V2As in Cmce, #64 by r2SCAN => highest spin moment in any atom-centred sphere 1.50 μ_B, average spin splitting in the highest 1 eV of occupied states 0.061 eV, average spin splitting within 1 eV above the conduction band minimum 0.063 eV, energy difference E_non-AM − EAM between the most stable non-altermagnetic and altermagnetic orders -0.8 meV per magnetic atom
Sc3Co2Si4 in C2/m, #12 by r2SCAN => R at λ = 450 nm 44 %, R at λ = 550 nm 49 %, R at λ = 633 nm 49 %, R at λ = 650 nm 49 %